Q: What does r2SCAN shifted to the HSE06 gap give for BaIrTeO6 (space group P312, no. 149)?
A: The refractive index perpendicular to the c axis at 589 nm is 2.32 and the refractive index along the c axis at 589 nm is 1.93.